Simulation summary

RPBE predicts that hexagonal Pd2Si has a volume of the conventional unit cell (9 atoms) of 132.6 Å³.